Calculated properties

When a neutral B-on-Ni antisite defect (BNi) in Mg2Ni3B in R-3m (24-atom supercell, referenced to the pure elements) is calculated with HSE06 (remark: doubtful: it includes the strain energy of another functional's geometry), the ΔE_f is 0.80 eV.
When a neutral Ni vacancy (VNi) in rutile NiF2 (Ni-rich conditions) is calculated with r2SCAN+U, the ΔE_f is 7.20 eV.
We ran HSE06 on a neutral Si interstitial in Ba5Ga5Si in P-6m2 (33-atom cell, from the pure elements) (remark: doubtful: it includes the strain energy of another functional's geometry) and found that its ΔE_f is 0.49 eV.
When a neutral V vacancy in VPd2Zn in P4/mmm (32-atom cell, from the pure elements) is calculated with HSE06 (remark: doubtful: it includes the strain energy of another functional's geometry), the ΔE_f is 2.12 eV.
When a neutral Mg-on-Ge antisite defect (MgGe) in Mg2ScGe in P4/mmm (32-atom supercell, referenced to the pure elements) is calculated with LDA (remark: doubtful: it includes the strain energy of another functional's geometry), the ΔE_f is 1.37 eV.
When a neutral Ca vacancy (VCa) in CaCu2O4 in I41/a (Ca-rich conditions) is calculated with r2SCAN, the ΔE_f is 10.80 eV.
When a neutral Sb vacancy (VSb) in Ba5Ga2Sb in Fmmm (32-atom supercell, referenced to the pure elements) is calculated with PET-MAD-S 1.6 (machine-learned potential) (remark: doubtful: it relaxed to a cell whose proportions differ from the given one's by over 8%), the ΔE_f is 3.91 eV.
We ran r2SCAN+rVV10 on a neutral Hf-on-Pt antisite defect (HfPt) in HfPtS2Se2 in P-3m1 (24-atom supercell, referenced to the pure elements) and found that its ΔE_f is -2.55 eV.
We ran r2SCAN on a neutral C vacancy (VC) (site 1 of 2) in Ge6C in R3m (42-atom simulation cell, C-rich chemical potentials) and found that its ΔE_f is -1.68 eV.
We ran r2SCAN+rVV10 on a neutral P vacancy (VP) (site 1 of 2) in In7P2Sb5 in Cm (42-atom supercell, referenced to the pure elements) (remark: doubtful: it includes the strain energy of another functional's geometry) and found that its ΔE_f is 2.42 eV.
We ran r2SCAN on a neutral O vacancy (VO) in tetragonal YOF (O-rich conditions) and found that its ΔE_f is 7.06 eV.
We ran r2SCAN+SOC on a neutral Si-on-C antisite defect (SiC) (next to 3 Ta and 3 Ti) in TaTi2C2Si in P-3m1 (48-atom supercell, referenced to the pure elements) (remark: doubtful: it includes the strain energy of another functional's geometry) and found that its ΔE_f is 4.19 eV.